First-principles data

crystal & symmetry & case & theory & remark & result \\
\hline
Ag2Ga2TeSe3 & C2 & F on Se's site, site 4c at 0.25 0.23 0.29, in the growth that favours it most & r2SCAN+rVV10 with HSE06 band edges & - & E$_{form}$ at the VBM (q = +1) 0.82 eV; E$_{form}$ at the VBM (q = 0) 1.96 eV; E$_{form}$ at the VBM (q = -1) 2.59 eV \\
Ge2SeS & P21/m & As on Ge's site, site 2e at 0.11 0.25 0.37, in the growth that favours it most & r2SCAN+rVV10 with HSE06 band edges & further charges may be stable & E$_{form}$ at the VBM (q = +1) 0.30 eV; E$_{form}$ at the VBM (q = -1) 2.22 eV \\
Ba$_{2}$LaTaO$_{6}$ & C2/m & Ta vacancy (VTa), optimal growth conditions for forming the defect & r2SCAN with HSE06 band edges & further charges may be stable & E$_{form}$ at the VBM (q = +3) 1.28 eV; E$_{form}$ at the VBM (q = +2) 2.09 eV; E$_{form}$ at the VBM (q = +1) 4.44 eV; E$_{form}$ at the VBM (q = 0) 6.02 eV; E$_{form}$ at the VBM (q = -1) 7.78 eV; E$_{form}$ at the VBM (q = -3) 11.91 eV \\
Bi$_{2}$O$_{2}$(SO$_{4}$) & C2/c & substitutional C on the O site (CO), 8f site at (0.09, 0.36, 0.78), most favorable growth conditions for the defect & r2SCAN with HSE06 band edges & further charges may be stable & E$_{form}$ at the VBM (q = +4) -4.10 eV; E$_{form}$ at the VBM (q = +2) 0.69 eV; E$_{form}$ at the VBM (q = +1) 2.81 eV; E$_{form}$ at the VBM (q = 0) 5.22 eV; E$_{form}$ at the VBM (q = -1) 7.20 eV; E$_{form}$ at the VBM (q = -2) 9.23 eV \\
ordered Ga$_{0.5}$Al$_{0.5}$Sb & I$\bar{4}$2d & substitutional Si on the Ga site (SiGa), optimal growth conditions for forming the defect & r2SCAN+rVV10 with HSE06 band edges & - & E$_{form}$ at the VBM (q = +1) 0.22 eV; E$_{form}$ at the VBM (q = 0) 1.61 eV; E$_{form}$ at the VBM (q = -1) 2.68 eV; E$_{form}$ at the VBM (q = -2) 4.65 eV \\
LaAs$_{2}$ & P2$_{1}$/c & La vacancy (VLa), optimal growth conditions for forming the defect & r2SCAN+rVV10 with HSE06 band edges & further charges may be stable & E$_{form}$ at the VBM (q = -2) 2.92 eV; E$_{form}$ at the VBM (q = -3) 3.06 eV \\
Mg$_{2}$ZnSeS$_{2}$ & Cmc2$_{1}$ & substitutional Li on the Zn site (LiZn), optimal growth conditions for forming the defect & r2SCAN with HSE06 band edges & further charges may be stable & E$_{form}$ at the VBM (q = +1) 1.75 eV; E$_{form}$ at the VBM (q = 0) 0.90 eV; E$_{form}$ at the VBM (q = -1) 2.03 eV \\
ordered Ga$_{0.875}$Al$_{0.125}$As & F$\bar{4}$3m & Al vacancy (VAl), optimal growth conditions for forming the defect & r2SCAN with HSE06 band edges & - & E$_{form}$ at the VBM (q = +1) 2.43 eV; E$_{form}$ at the VBM (q = 0) 3.32 eV; E$_{form}$ at the VBM (q = -2) 3.94 eV; E$_{form}$ at the VBM (q = -3) 4.69 eV \\
FeAl3 & P42/mnm & Al vacancy, site 4c at 0 0.5 0, in the growth that favours it most & r2SCAN with HSE06 band edges & further charges may be stable & E$_{form}$ at the VBM (q = -2) 3.38 eV; E$_{form}$ at the VBM (q = -3) 4.12 eV \\
Dy$_{2}$OS$_{2}$ & Pnma & substitutional N on the S site (NS), 4c site at fractional coordinates (0.4, 0.25, 0.01), growth optimized for forming this defect & r2SCAN with HSE06 band edges & further charges may be stable & E$_{form}$ at the VBM (q = +1) 3.58 eV; E$_{form}$ at the VBM (q = 0) 2.74 eV; E$_{form}$ at the VBM (q = -1) 3.50 eV \\
Ba$_{5}$Si$_{2}$N$_{6}$ & P2$_{1}$2$_{1}$2$_{1}$ & substitutional Co on the Si site (CoSi), 4a site at x = 0.19, y = 0.63, z = 0.81, in equilibrium with the competing phases the host would decompose into & r2SCAN with HSE06 band edges & further charges may be stable & E$_{form}$ at the VBM (q = -3) 8.10 eV \\
ordered AlSb$_{0.75}$As$_{0.25}$ & P$\bar{4}$3m & substitutional C on the As site (CAs), optimal growth conditions for forming the defect & r2SCAN+rVV10 with HSE06 band edges & - & E$_{form}$ at the VBM (q = 0) 2.02 eV; E$_{form}$ at the VBM (q = -1) 2.11 eV \\
chalcopyrite CuBS$_{2}$ & - & S self-interstitial ($\mathrm{S_{i}}$), optimal growth conditions for forming the defect & r2SCAN with HSE06 band edges & - & E$_{form}$ at the VBM (q = +1) 4.05 eV; E$_{form}$ at the VBM (q = 0) 3.98 eV; E$_{form}$ at the VBM (q = -1) 6.80 eV; E$_{form}$ at the VBM (q = -2) 9.56 eV \\
SrIn$_{2}$S$_{4}$ & Fddd & substitutional Mg on the In site (MgIn), lattice site 32h, frac. coords 0.09 0 0.95, in the growth limit where the defect forms most readily & r2SCAN+rVV10 with HSE06 band edges & further charges may be stable & E$_{form}$ at the VBM (q = 0) 1.36 eV; E$_{form}$ at the VBM (q = -1) 2.11 eV \\
brownmillerite-type Sr$_{2}$In$_{2}$O$_{5}$ & - & antisite In on the Sr sublattice (InSr), optimal growth conditions for forming the defect & r2SCAN with HSE06 band edges & - & E$_{form}$ at the VBM (q = +1) -0.55 eV; E$_{form}$ at the VBM (q = 0) 1.73 eV; E$_{form}$ at the VBM (q = -1) 4.21 eV \\
Na$_{2}$Te$_{2}$O$_{5}$ & C2/c & substitutional C on the O site (CO), 8f site at (0.15, 0.5, 0.25), most favorable growth conditions for the defect & r2SCAN with HSE06 band edges & further charges may be stable & E$_{form}$ at the VBM (q = -2) 10.58 eV \\